First-principles data

Within PET-OMat-S (machine-learned potential), Nb2SiP (P4mm) is found to have a lowest zone-centre optic mode frequency (negative when imaginary) of 119.8 1/cm.
Ga2AlAsSb2 (P3m1) (+2.25% uniaxial strain along [0001]) was studied in HSE06, where its lowest zone-centre optic mode frequency (negative when imaginary) equals 49.33 1/cm.
CClO2Pb (C2/m, monoclinic) (ε_biax = -2% in the (010) plane) was studied in PBEsol, where its lowest zone-centre optic mode frequency (negative when imaginary) equals 36.81 1/cm, its average high-frequency dielectric constant equals 4.843 and its isotropically averaged refractive index n(λ → ∞) equals 2.201.
Be2CsI5 (C2, monoclinic) was studied in GAM, where its lowest zone-centre optic mode frequency (negative when imaginary) equals 25.92 1/cm.
ordered MgSn0.5Si0.5P2 (I-4, tetragonal) was studied in PBEsol, where its lowest zone-centre optic mode frequency (negative when imaginary) equals 96.63 1/cm, its average high-frequency dielectric constant equals 9.150, its lattice thermal conductivity at 300 K, averaged over x, y and z equals 12.39 W m-1 K-1, its 300 K lattice thermal conductivity (LTC) transverse to the c axis equals 12.51 W m-1 K-1, its c-axis phonon thermal conductivity κph at T = 300 K equals 12.17 W m-1 K-1 and its orientation-averaged phonon thermal conductivity at 300 K for isotopically pure material equals 12.84 W m-1 K-1.
Within LDA, IrNiW2 (Pmm2, orthorhombic) is found to have a lowest zone-centre optic mode frequency (negative when imaginary) of 95.09 1/cm.
Within PET-OMat-S (machine-learned potential), AuCa4Zn (P4/mmm, tetragonal) is found to have a lowest zone-centre optic mode frequency (negative when imaginary) of 41.43 1/cm.
Within PBEsol, AuPtRuV (Pmmm, orthorhombic) ((100) biaxial strain, ε∥ = +3%, ε⊥ = 0) is found to have a lowest zone-centre optic mode frequency (negative when imaginary) of -79.35 1/cm.
Within PBEsol, GaPPt5 (P4/mmm, tetragonal) is found to have a lowest zone-centre optic mode frequency (negative when imaginary) of 61.22 1/cm.
MgCdS2 (R3m) was studied in r2SCAN, where its lowest zone-centre optic mode frequency (negative when imaginary) equals 62.56 1/cm, its lattice thermal conductivity at 300 K, averaged over x, y and z equals 12.99 W m-1 K-1, its 300 K lattice thermal conductivity (LTC) transverse to the c axis equals 14.93 W m-1 K-1 and its orientation-averaged phonon thermal conductivity at 300 K for isotopically pure material equals 13.51 W m-1 K-1.
BiCsSTe (R3m, rhombohedral) was studied in PBEsol, where its lowest zone-centre optic mode frequency (negative when imaginary) equals 43.80 1/cm, its average high-frequency dielectric constant equals 9.893 and its isotropically averaged refractive index n(λ → ∞) equals 3.145.
Ga3Hf2Zr (Cmmm, orthorhombic) (ε_biax = +2.25% in the (001) plane) was studied in r2SCAN, where its lowest zone-centre optic mode frequency (negative when imaginary) equals 100.5 1/cm.
YNiB2 (Amm2) (at 2 GPa) was studied in PBEsol, where its lowest zone-centre optic mode frequency (negative when imaginary) equals 149.2 1/cm.
Within PBEsol, HfZrO4 (Pmmn) (+0.75% shear strain between [010] and [100]) is found to have a lowest zone-centre optic mode frequency (negative when imaginary) of 37.74 1/cm, a lattice thermal conductivity at 300 K, averaged over x, y and z of 3.403 W m-1 K-1 and an orientation-averaged phonon thermal conductivity at 300 K for isotopically pure material of 3.407 W m-1 K-1.
Within PET-MAD-S 1.6 (machine-learned potential), TlGeP (P3m1) is found to have a lowest zone-centre optic mode frequency (negative when imaginary) of 31.78 1/cm.
Within PBEsol, AlAu2Cu9 (P-3m1, trigonal) is found to have a lowest zone-centre optic mode frequency (negative when imaginary) of 65.70 1/cm.
Within r2SCAN, HRbS (Cmcm, orthorhombic) (at a pressure of 3 GPa) is found to have a lowest zone-centre optic mode frequency (negative when imaginary) of 53.77 1/cm, an average high-frequency dielectric constant of 3.058 and an isotropically averaged refractive index n(λ → ∞) of 1.749.
K6O2S (P-31m, trigonal) (at a pressure of 6 GPa) was studied in PBEsol, where its lowest zone-centre optic mode frequency (negative when imaginary) equals -114.6 1/cm.
Within PET-OMat-S (machine-learned potential), AlAsB3P3 (Pmm2, orthorhombic) is found to have a lowest zone-centre optic mode frequency (negative when imaginary) of 120.8 1/cm.
Within SevenNet-0 (machine-learned potential), CsNaS2Zn (C2/c, monoclinic) is found to have a lowest zone-centre optic mode frequency (negative when imaginary) of 36.55 1/cm.
ordered CdSe0.2Te0.8 (R-3m, rhombohedral) was studied in SevenNet-0 (machine-learned potential), where its lowest zone-centre optic mode frequency (negative when imaginary) equals -34.23 1/cm.
Within SOGGA11, B3N2P (Imm2, orthorhombic) (ε_biax = +1.2% in the (100) plane) is found to have a lowest zone-centre optic mode frequency (negative when imaginary) of 347.7 1/cm.
Within r2SCAN, CoTa2 (I4/mcm, tetragonal) (ε_biax = -2% in the (110) plane) is found to have a lowest zone-centre optic mode frequency (negative when imaginary) of 89.68 1/cm.
AlNi2Pd (P4/mmm, tetragonal) (at a pressure of 5 GPa) was studied in EAM (force field), where its lowest zone-centre optic mode frequency (negative when imaginary) equals 140.6 1/cm.